First-principles data

| Crystal | Space group | Theory | Result |
|---|---|---|---|
| Sr2LaAu6 | P6/mmm | r2SCAN | volume of the unit cell 224.7 Å³; number of formula units Z 1 |
| L12 PdAu3 | - | r2SCANh | cell volume V 67.12 Å³; number of formula units Z 1; volume per atom 16.78 Å³ |
| YZrSn | P4/nmm | r2SCAN | unit cell volume (Z = 2) 157.9 Å³ |
| YbFe2O4 | R-3m | vdW-DF-cx | unit-cell volume (hexagonal axes) 256.0 Å³; number of formula units Z 3 |
| VCo4Al5 | P4/mmm | r2SCAN | volume of the unit cell (Z = 1) 120.5 Å³; volume per atom 12.05 Å³ |
| Ta2MoPd | P4/mmm | r2SCAN | unit cell volume (4 atoms) 66.35 Å³; volume per atom 16.59 Å³ |
| TaPtAl | F-43m | mBEEF | unit cell volume (12 atoms) 213.7 Å³ |
| Rb2MnVCl6 | Fm-3m | r2SCAN+U | cell volume 1021 Å³; number of formula units Z 4; volume per atom 25.53 Å³ |
| FePt2Ni4 | R-3m | EAM (force field) | unit cell volume (hexagonal axes, 21 atoms) 250.6 Å³ |
| V2Mo5 | C2/m | OFR2 | cell volume 206.4 Å³; number of formula units Z 2 |
| AgIn3As2Te2 | Pmc2_1 | r2SCAN+rVV10 | unit cell volume (16 atoms) 491.0 Å³ |
| Sc5Ge2 | P-1 | r2SCAN | unit cell volume 1497 Å³; number of formula units Z 10 |
| Cr3MnGa2 | P4mm | r2SCAN | unit cell volume (Z = 1) 72.16 Å³; volume per atom 12.03 Å³ |
| Rh3F4 | P1 | r2SCAN | unit-cell volume 929.4 Å³; number of atoms in the cell 77 |
| BaSbO3 | R-3 | PBEsol | conventional cell volume (hexagonal axes) 451.9 Å³; number of atoms in the cell 30; volume per atom 15.06 Å³ |
| ordered ZrBr0.5Cl1.5I2 | P1 | r2SCAN+D3(BJ) | unit-cell volume (10 atoms) 353.7 Å³ |
| C2N2S3 | Pnma | r2SCAN+rVV10 | volume of the unit cell (28 atoms) 518.8 Å³ |
| CdO | Fm-3m | HSE06 | unit-cell volume (8 atoms) 104.2 Å³ |
| Ca3(BO3)2 | Pnnm | r2SCAN | cell volume V 272.1 Å³; number of atoms in the cell 22 |
| Zr2Cu3Si | R-3m | PET-OMat-S (machine-learned potential) | unit cell volume (hexagonal axes) 272.6 Å³; number of atoms in the cell 18 |
| SiO2S | R-3m | r2SCAN | unit-cell volume (hexagonal axes) 1094 Å³; number of atoms in the cell 72; volume per atom 15.19 Å³ |
| TaSe2 | R-3m | rVV10 | unit-cell volume (hexagonal axes) 413.9 Å³; number of atoms in the cell 18; volume per atom 23.00 Å³ |
| Ti3Mo2Si3C8 | P3m1 | PBEsol | unit cell volume (Z = 1) 189.4 Å³ |
| Hf2(CN2)N2 | Immm | r2SCAN+rVV10 | volume of the conventional unit cell 204.7 Å³; number of atoms in the cell 14 |